Simulation summary

formula	space group	theory	max. principal BEC of V [e]
O4VZr	P2/c	derived from Berry phases for the Born charges (r²SCAN+U)	5.67